DFT results

compound, space group, functional, remark, maximum zone-center phonon frequency (no LO-TO splitting) [cm-1]
tetragonal Cu₄Ni₃Rh, #139, r2SCAN, doubtful; without LO-TO splitting, 279